Simulation summary

Ag6Zn3Al2 in R-3m by DFT-r2SCAN -> plasma frequency 6.96 eV, rms Fermi velocity 10.0 ×10⁵ m/s, resistivity times mean free path 11.1 ×10⁻¹⁶ Ω m², lowest plasma frequency 6.83 eV, highest plasma frequency 7.21 eV, resistivity times mean free path along best axis 10.5 ×10⁻¹⁶ Ω m²
Sr₁₃Si₁₄O in C2/m by DFT-r2SCAN -> plasma frequency 1.57 eV, rms Fermi velocity 2.66 ×10⁵ m/s, resistivity times mean free path 57.3 ×10⁻¹⁶ Ω m², lowest plasma frequency 1.11 eV, highest plasma frequency 1.97 eV, resistivity times mean free path along best axis 37.2 ×10⁻¹⁶ Ω m²
YHfN2 in R-3m by DFT-r2SCAN -> plasma frequency 6.37 eV, rms Fermi velocity 9.71 ×10⁵ m/s, resistivity times mean free path 12.1 ×10⁻¹⁶ Ω m², lowest plasma frequency 6.13 eV, highest plasma frequency 6.83 eV, resistivity times mean free path along best axis 10.7 ×10⁻¹⁶ Ω m²
Y7Ru2Se2 in Imm2 by DFT-r2SCAN -> plasma frequency 1.33 eV, rms Fermi velocity 1.85 ×10⁵ m/s, resistivity times mean free path 56.6 ×10⁻¹⁶ Ω m², lowest plasma frequency 1.04 eV, highest plasma frequency 1.48 eV, resistivity times mean free path along best axis 47.7 ×10⁻¹⁶ Ω m²
Cu₆ZnGa₃ in P2₁/m by DFT-r2SCAN -> plasma frequency 7.44 eV, rms Fermi velocity 10.3 ×10⁵ m/s, resistivity times mean free path 9.41 ×10⁻¹⁶ Ω m², lowest plasma frequency 6.95 eV, highest plasma frequency 8.01 eV, resistivity times mean free path along best axis 8.29 ×10⁻¹⁶ Ω m²
dititanium carbide in P3̄m1 by DFT-r2SCAN -> plasma frequency 3.45 eV, rms Fermi velocity 3.32 ×10⁵ m/s, resistivity times mean free path 14.3 ×10⁻¹⁶ Ω m², lowest plasma frequency 2.59 eV, highest plasma frequency 3.81 eV, resistivity times mean free path along best axis 11.8 ×10⁻¹⁶ Ω m²
Sr₂Ag₃Sn₅ in Ibam by DFT-r2SCAN -> plasma frequency 3.42 eV, rms Fermi velocity 7.20 ×10⁵ m/s, resistivity times mean free path 33.2 ×10⁻¹⁶ Ω m², lowest plasma frequency 1.65 eV, highest plasma frequency 4.84 eV, resistivity times mean free path along best axis 17.6 ×10⁻¹⁶ Ω m²
Pd₅PtSn₄ in Immm by DFT-r2SCAN -> plasma frequency 4.42 eV, rms Fermi velocity 6.94 ×10⁵ m/s, resistivity times mean free path 18.2 ×10⁻¹⁶ Ω m², lowest plasma frequency 4.05 eV, highest plasma frequency 4.83 eV, resistivity times mean free path along best axis 15.6 ×10⁻¹⁶ Ω m²
Sc₂CuSi in P2₁/m by DFT-r2SCAN -> plasma frequency 2.66 eV, rms Fermi velocity 2.83 ×10⁵ m/s, resistivity times mean free path 21.0 ×10⁻¹⁶ Ω m², lowest plasma frequency 2.20 eV, highest plasma frequency 3.06 eV, resistivity times mean free path along best axis 17.0 ×10⁻¹⁶ Ω m²
SrZn2Ge2 in I4/mmm by DFT-r2SCAN -> plasma frequency 3.50 eV, rms Fermi velocity 7.55 ×10⁵ m/s, resistivity times mean free path 32.5 ×10⁻¹⁶ Ω m², lowest plasma frequency 2.87 eV, highest plasma frequency 3.77 eV, resistivity times mean free path along best axis 29.5 ×10⁻¹⁶ Ω m²
CaPdPtIn in F4̄3m by DFT-r2SCAN -> plasma frequency 6.35 eV, rms Fermi velocity 8.21 ×10⁵ m/s, resistivity times mean free path 10.3 ×10⁻¹⁶ Ω m²
Au₂BiP₂ in Cmcm by DFT-r2SCAN -> plasma frequency 4.97 eV, rms Fermi velocity 7.56 ×10⁵ m/s, resistivity times mean free path 16.5 ×10⁻¹⁶ Ω m², lowest plasma frequency 4.49 eV, highest plasma frequency 5.46 eV, resistivity times mean free path along best axis 14.1 ×10⁻¹⁶ Ω m²
Sr7Ag2Au2 in Imm2 by DFT-r2SCAN -> plasma frequency 2.55 eV, rms Fermi velocity 3.88 ×10⁵ m/s, resistivity times mean free path 31.4 ×10⁻¹⁶ Ω m², lowest plasma frequency 2.40 eV, highest plasma frequency 2.64 eV, resistivity times mean free path along best axis 28.8 ×10⁻¹⁶ Ω m²
Zr₅CS₅ in C2/m by DFT-r2SCAN -> plasma frequency 3.83 eV, rms Fermi velocity 6.02 ×10⁵ m/s, resistivity times mean free path 22.3 ×10⁻¹⁶ Ω m², lowest plasma frequency 1.33 eV, highest plasma frequency 6.24 eV, resistivity times mean free path along best axis 9.20 ×10⁻¹⁶ Ω m²
ScZr₂Co in Pnma by DFT-r2SCAN -> plasma frequency 1.62 eV, rms Fermi velocity 1.60 ×10⁵ m/s, resistivity times mean free path 32.5 ×10⁻¹⁶ Ω m², lowest plasma frequency 1.58 eV, highest plasma frequency 1.69 eV, resistivity times mean free path along best axis 29.3 ×10⁻¹⁶ Ω m²
ZrTi₃Nb in C2/m by DFT-r2SCAN -> plasma frequency 2.69 eV, rms Fermi velocity 1.98 ×10⁵ m/s, resistivity times mean free path 14.6 ×10⁻¹⁶ Ω m², lowest plasma frequency 1.67 eV, highest plasma frequency 3.12 eV, resistivity times mean free path along best axis 11.3 ×10⁻¹⁶ Ω m²